Simulation summary

crystal	symmetry	theory	electron mean free path λ at room temperature (r2SCAN, with any SOC correction) [nm]	r2SCAN electron-phonon resistivity at room temperature, SOC-corrected where applicable [micro-ohm cm]	ρ(300 K) for 8 nm × 8 nm wire (r2SCAN, SOC-corrected where applicable) [micro-ohm cm]	electron Drude lifetime τ_D at room temperature from r2SCAN, with spin–orbit correction if any [fs]	ratio of the largest to the smallest principal resistivity	phonon-limited electrical resistivity at room temperature in the lowest-resistivity direction [micro-ohm cm]
BaIrIn4	Pmma	the Boltzmann equation for a metal (on r²SCAN's electron-phonon coupling, with PBEsol's spin-orbit correction)	9.0	36.77	38.8	13.8	2.20	23.74
BaHg2Sn2	C2/m	the Boltzmann equation for a metal (on r²SCAN's electron-phonon coupling, with PBEsol's spin-orbit correction)	8.7	74.91	109.6	13.4	1.74	58.57